DFT results

Task: estimate the r2SCAN + SOC result for holes in NaH2AsO4·H2O (P21/m) (remark: The holes are so heavy that they may hop rather than move in bands, which the calculation assumes).
Answer: Seebeck coefficient (1e+18 cm⁻³ doping, 900 K) 880 μV/K, Seebeck coefficient (1e+19 cm⁻³ doping, 900 K) 682 μV/K, Seebeck coefficient (1e+20 cm⁻³ doping, 900 K) 483 μV/K and Seebeck coefficient (1e+21 cm⁻³ doping, 900 K) 286 μV/K